Crystal, Space group, Method, Result
ZrGaAuO4, P1, r²SCAN, unit cell volume 995.6 Å³; number of formula units Z 11; volume per atom 12.93 Å³
Al4AsN3, Cm, MACE-MPA-0 (machine-learned potential), conventional cell volume (Z = 2) 212.9 Å³; volume per atom 13.31 Å³
silicon monoselenide (SiSe), C2, r2SCAN+rVV10, unit cell volume 1138 Å³; number of atoms in the cell 48
YbSe2, P4/nmm, r²SCAN, unit cell volume (6 atoms) 136.4 Å³
BiSbSiO6, P312, r²SCAN, volume of the conventional unit cell (Z = 1) 109.4 Å³
ZnRh2Mo, P4/mmm, r²SCAN, unit cell volume (4 atoms) 55.72 Å³; volume per atom 13.93 Å³
Au3Si, Pm-3m, GGA-PBEsol, unit cell volume 66.68 Å³; number of formula units Z 1
Co2Te3O8, C2/c, r2SCAN+U+rVV10, volume of the unit cell 746.7 Å³; number of formula units Z 4